Computed values

trigonal francium rubidium hydride FrRb₂H₃ (P-3m1)
functional: r²SCAN+rVV10
average volume per atom: 28 A^3/atom

monoclinic silver potassium rubidium fluoride AgK₂Rb₂F₅ (C2/m)
functional: r2SCAN
average volume per atom: 19 A^3/atom

orthorhombic Sr₂HgAsSb (Cmc2₁)
functional: HSE06
average volume per atom: 31 A^3/atom

rhombohedral TcH₆F₁₂ (R-3)
functional: r²SCAN+rVV10
average volume per atom: 11 A^3/atom